Task: estimate the r2SCAN+rVV10 result for triclinic C13H12N4O9S in P-1.
Answer: unit-cell volume (78 atoms) 739.4 Å³

Task: estimate the r2SCAN+rVV10 result for hexagonal Pt3Ge in P6_3/mmc.
Answer: unit-cell volume 120.5 Å³ and number of atoms in the cell 8

Task: estimate the MACE-MPA-0 (machine-learned potential) result for CsNiBr3 in P63/mmc.
Answer: unit-cell volume (Z = 2) 330.9 Å³ and volume per atom 33.09 Å³

Q: What does r2SCAN+rVV10 give for BaNiSn2Ge in I4mm?
A: The unit-cell volume (Z = 2) is 233.5 Å³.

Q: What does r2SCAN+rVV10 give for pyrite-type IrO2?
A: The unit-cell volume (Z = 4) is 115.6 Å³ and the volume per atom is 9.630 Å³.

Task: estimate the PBE+U result for triclinic BaLuCr2O6 in P1.
Answer: unit-cell volume 238.2 Å³ and number of formula units Z 2

Task: estimate the rVV10 result for monoclinic In4SeS3 in Pm.
Answer: unit-cell volume 226.7 Å³ and number of atoms in the cell 8

Task: estimate the MACE-MPA-0+D3(BJ) (machine-learned potential) result for monoclinic HfTiO4 in C2/m.
Answer: unit-cell volume (24 atoms) 309.5 Å³